RuFe₂ZnC [P4/mmm] (uniaxial strain ε = +1.2% along [001]) was studied in PBEsol+DMFT, where its linear specific heat coefficient γ equals 82.25 mJ/(mol K²).

Within PBEsol+DMFT, NbN [Pm-3m] is found to have a linear specific heat coefficient γ of 4.760 mJ/(mol K²). Experimentally, NbN (phase not stated) has a Sommerfeld coefficient of 2.6 mJ/(mol K²) (low-temperature specific heat).

ScNi₂B₂C (100) [I4/mmm] (5.0 Å slab) was studied in PBEsol+DMFT, where its linear specific heat coefficient γ equals 11.304 mJ/(mol K²).

cubic Laves phase TiCo₂ (+1% equibiaxial strain in (110)) was studied in PBEsol+DMFT, where its linear specific heat coefficient γ equals 15.360 mJ/(mol K²).

Within PBEsol+DMFT, MgRh₂ [Fd3̄m] is found to have a linear specific heat coefficient γ of 9.432 mJ/(mol K²).

Within PBEsol+DMFT, TiMoCo4Ag2 [P-4m2] is found to have a linear specific heat coefficient γ of 9.480 mJ/(mol K²).

W₂Mo₂CrN₅ [P3m1] was studied in PBEsol+DMFT, where its linear specific heat coefficient γ equals 33.22 mJ/(mol K²).

Within PBEsol+DMFT, V2CAs2 [R-3m] (-1.5% biaxial strain in the (0001) plane) is found to have a linear specific heat coefficient γ of 10.140 mJ/(mol K²).

Within PBEsol+DMFT, TaNi [Pm3̄m] (lattice parameters set to TaCu values) is found to have a linear specific heat coefficient γ of 7.916 mJ/(mol K²).

Within PBEsol+DMFT, Ti₂Co₄IrPt [P4/mmm] ((1,1) superlattice) is found to have a linear specific heat coefficient γ of 31.808 mJ/(mol K²).

Within PBEsol+DMFT, TaTiVN₃ [P3] is found to have a linear specific heat coefficient γ of 4.668 mJ/(mol K²).

NiCo₂GeSi₂ [P4mm] (lattice parameters set to RuCo₂GeSi₂ values) was studied in PBEsol+DMFT, where its linear specific heat coefficient γ equals 13.206 mJ/(mol K²).